DFT results

AlB2-type ScB2 (space group P6/mmm) was studied in GGA-PBE, where its conventional cell volume equals 30.10 Å³ and its number of formula units Z equals 1.

Au5Mg (space group P-62m) was studied in r²SCAN, where its conventional cell volume equals 104.6 Å³ and its number of formula units Z equals 1.

PtHfTeSe6 (space group P2/m) was studied in r2SCAN+rVV10, where its conventional cell volume equals 448.6 Å³ and its number of atoms in the cell equals 18.

AuLiO2 (space group C2/c) was studied in SevenNet-0 (machine-learned potential), where its conventional cell volume (16 atoms) equals 219.1 Å³.